DFT results

Task: estimate the r2SCAN+rVV10 result for AlSiPS [P3m1].
Answer: Si–P nearest-neighbor distance 2.28 Å and Al–S nearest-neighbor distance 2.29 Å

Task: estimate the r2SCAN+rVV10 result for C6H4CuN5 [P-1].
Answer: 44 component of the elastic stiffness tensor in Voigt notation 16.4 GPa, 55 component of the elastic stiffness tensor in Voigt notation 12.7 GPa, 66 component of the elastic stiffness tensor in Voigt notation 14.8 GPa, 14 component of the elastic stiffness tensor in Voigt notation 1.3 GPa, 15 component of the elastic stiffness tensor in Voigt notation -3.7 GPa and 16 component of the elastic stiffness tensor in Voigt notation -1.9 GPa